Simulation summary

Au3Ag in Cmmm
functional: PET-OMat-S (machine-learned potential)
cell volume V (Z = 2): 143.0 Å³

Mg3ZnO4 in P4/mmm
functional: PET-MAD-S 1.6 (machine-learned potential)
cell volume V: 75.16 Å³
number of formula units Z: 1

Ca2TiGeAs4 in I-4
functional: PET-OMAD-S (machine-learned potential)
cell volume V (Z = 2): 393.9 Å³

Pb4ZnS5 in I-4m2
functional: r2SCAN+rVV10
cell volume V (Z = 2): 617.1 Å³

Na3SnSb3 in Cm
functional: r2SCAN+rVV10
cell volume V (Z = 2): 429.5 Å³
volume per atom: 30.68 Å³

Cs2Ag2CaBr6 in C2/m
functional: r2SCAN+rVV10
cell volume V: 769.6 Å³
number of formula units Z: 2

disodium octaborate in P21/c
functional: r2SCAN+D4
cell volume V: 943.0 Å³
number of atoms in the cell: 92
volume per atom: 10.25 Å³

TiPd2 in I4/mmm
functional: DFT (r2SCAN)
cell volume V: 91.38 Å³
number of formula units Z: 2

CaSc2FeS6 in R-3
functional: DFT (r2SCAN)
cell volume V (hexagonal axes): 626.0 Å³
number of formula units Z: 3

Zr3Ir2PdAl3 in P-62m
functional: DFT (PBEsol)
cell volume V: 154.0 Å³
number of atoms in the cell: 9

LiMgLaPd2 in I-4m2
functional: vdW-DF-cx
cell volume V: 201.6 Å³
number of atoms in the cell: 10

HfZrNbTe6 in P3m1
functional: PBE+D3(BJ)
cell volume V (9 atoms): 243.3 Å³

Sr3Bi2O8 in R-3m
functional: DFT (PBEsol)
cell volume V (hexagonal axes): 650.0 Å³
number of formula units Z: 3
volume per atom: 16.67 Å³

B2 LuZn in Pm-3m
functional: CHGNet 0.3.0 (machine-learned potential)
cell volume V: 42.94 Å³
number of formula units Z: 1
volume per atom: 21.47 Å³

CaGa3(BO3)4 in R32
functional: DFT (r2SCAN)
cell volume V (hexagonal axes, Z = 3): 582.6 Å³

InAl3P3As in R3m
functional: DFT (r2SCAN)
cell volume V (hexagonal axes, 24 atoms): 536.6 Å³

CeYN2 in R-3m
functional: DFT (PBEsol)
cell volume V (hexagonal axes, 12 atoms): 179.0 Å³
volume per atom: 14.92 Å³

In2Al2As3Sb in Amm2
functional: DFT (r2SCAN)
cell volume V: 432.4 Å³
number of atoms in the cell: 16
volume per atom: 27.02 Å³

CaZnSi in P63/mmc
functional: HISS
cell volume V (Z = 2): 127.9 Å³

scheelite-type sodium perrhenate
functional: DFT (r2SCAN)
cell volume V: 329.6 Å³
number of formula units Z: 4

Fe3TlSe3 in P63/m
functional: PET-OMat-S (machine-learned potential)
cell volume V (Z = 2): 305.6 Å³

zinc selenide
functional: rev-vdW-DF2
cell volume V: 187.9 Å³
number of atoms in the cell: 8

ScPt5In2 in I4/mmm
functional: DFT (PBEsol)
cell volume V: 261.9 Å³
number of atoms in the cell: 16

beta-zirconium nitride bromide
functional: r2SCAN+D4
cell volume V (hexagonal axes, Z = 6): 340.9 Å³
volume per atom: 18.94 Å³

La3Y3PSb5 in P1
functional: DFT (r2SCAN)
cell volume V: 375.5 Å³
number of atoms in the cell: 12
volume per atom: 31.29 Å³

Y6SnTe3Se2 in C2/m
functional: r2SCAN+rVV10
cell volume V (24 atoms): 658.1 Å³

B1 lead(II) sulfide
functional: vdW-DF3-opt2
cell volume V (8 atoms): 211.2 Å³

K2ScRuO6 in Fm-3m
functional: SG4
cell volume V (Z = 4): 500.9 Å³

HfCrGe in P-62m
functional: DFT (r2SCAN)
cell volume V (9 atoms): 147.5 Å³

Co2AlPb2 in P-3m1
functional: DFT (r2SCAN)
cell volume V: 97.98 Å³
number of atoms in the cell: 5

HfBeBi in Cmcm
functional: r2SCAN+rVV10
cell volume V (Z = 4): 249.5 Å³
volume per atom: 20.79 Å³

LaRu2Zn2C in P4/mmm
functional: DFT (r2SCAN)
cell volume V: 94.81 Å³
number of atoms in the cell: 6